{"compound": "AuSn₄ (Sn → In substitution at 5 of 16 Sn sites)", "method": "r2SCAN", "excess volume relative to the pure elements [%]": -0.17, "formation energy relative to the pure elements [eV/atom]": -0.1090, "reaction energy for formation from competing phases [eV/atom]": 0.0465}
{"compound": "AuSn2 with Zn on 3 of 8 Au sites and Al on 6 of 16 Sn sites", "method": "r2SCAN", "remark": "it fails the test of stability", "excess volume relative to the pure elements [%]": 3.78, "formation energy relative to the pure elements [eV/atom]": -0.0704, "reaction energy for formation from competing phases [eV/atom]": 0.17}